We ran r²SCAN on K2HgSiSe4 (I-42m) and found that its volume of the unit cell is 442.0 Å³ and its number of formula units Z is 2.
When C40 vanadium disilicide (P6222) is calculated with LDA, the volume of the unit cell is 110.3 Å³ and the number of formula units Z is 3.
When In3AlO6 (R3) is calculated with PBEsol, the volume of the unit cell (hexagonal axes) is 344.7 Å³ and the number of formula units Z is 3.
When tin(IV) hydride (I-43m) is calculated with LDA, the volume of the unit cell (Z = 2) is 139.6 Å³.
When LaNi2In intermetallic (R-3m) is calculated with MS-PBEl, the volume of the unit cell (hexagonal axes, 12 atoms) is 240.0 Å³.
When Pd5Ag2Cu2Sn3 intermetallic (Imm2) is calculated with PBEsol, the volume of the unit cell (24 atoms) is 381.9 Å³ and the volume per atom is 15.91 Å³.
When InAl3PSb3 (R3m) is calculated with r²SCAN+rVV10, the volume of the unit cell (hexagonal axes) is 676.4 Å³ and the number of atoms in the cell is 24.
We ran MACE-MPA-0 (machine-learned potential) on VNi7Ge2 (I4/mmm) and found that its volume of the unit cell (Z = 2) is 254.0 Å³.
When TaNbSi (tantalum niobium silicide) (Fmmm) is calculated with vdW-DF3-opt1, the volume of the unit cell (Z = 8) is 384.6 Å³.
When ZnCdIn4Se8 (C2) is calculated with PBEsol, the volume of the unit cell (28 atoms) is 765.9 Å³.
When Ni2Si5P7 (Imm2) is calculated with r²SCAN, the volume of the unit cell (28 atoms) is 485.0 Å³.
We ran PBE on Hf2Cr3Fe intermetallic (R-3m) and found that its volume of the unit cell (hexagonal axes) is 262.3 Å³ and its number of atoms in the cell is 18.